compound & symmetry & theory & remark & piezoelectric charge constant (d$_{14}$) [pC/N] \\
\hline
cubic Al3 As4 Ga1 & P-43m, #215 & r2SCAN & signs depend on the cell's orientation & -1.8 \\